Simulation summary

V2W3O14 in P1, scheme: MBD-FI, parts: layers
functional: HSE06+MBD-FI (on r2SCAN+D4's structures)
HSE06+MBD-FI exfoliation energy: 27.5 meV/Å²